DFT results

With SCAN, we obtain for Ti2MoRu (P4/mmm, No. 123) a unit cell volume of 59.80 Å³ and a number of formula units Z of 1.
Calculations on PtPdCu2 (Fm-3m) with TM yield a volume of the conventional unit cell (Z = 4) of 209.7 Å³ and a volume per atom of 13.11 Å³.
Calculations on BaIr2Ga5 (C2/m) with MACE-MPA-0 (machine-learned potential) yield a unit cell volume of 335.6 Å³ and a number of formula units Z of 2.
With PBEsol, we obtain for LaCu2Sn2 (P4/nmm, No. 129) a unit-cell volume of 208.5 Å³ and a number of formula units Z of 2.